DFT results

intermetallic LaYAgZn (No. 99) was studied in r²SCAN, where its states at the Fermi level per eV per atom of its element (La 5d) equals 1.05, its states at the Fermi level per eV per atom of its element (La 4f) equals 0.11, its states at the Fermi level per eV per atom of its element (Y 4d) equals 0.89, its states at the Fermi level per eV per atom of its element (Ag 4d) equals 0.057 and its states at the Fermi level per eV per atom of its element (Zn 3d) equals 0.014. Within r²SCAN+rVV10, the tin antimonide Sn3Sb (No. 123) is found to have a states at the Fermi level per eV per atom of its element (Sn 5s) of 0.086, a states at the Fermi level per eV per atom of its element (Sn 5p) of 0.41, a states at the Fermi level per eV per atom of its element (Sb 5s) of 0.042 and a states at the Fermi level per eV per atom of its element (Sb 5p) of 0.61.